Within r2SCAN with HSE06 band edges, Cr on Zn's site in Hg2CdZnS4 (I-42m) (remark: further charges may be stable) is found to have a transition level above valence band (+2/+1) of 0.58 eV, a transition level below conduction band (+2/+1) of 0.79 eV, a transition level above valence band (+1/0) of 1.17 eV and a transition level below conduction band (+1/0) of 0.20 eV.

Within r²SCAN, Fe4Pd15Sb (P4/mmm) is found to have an energy of formation of -0.2 eV per atom.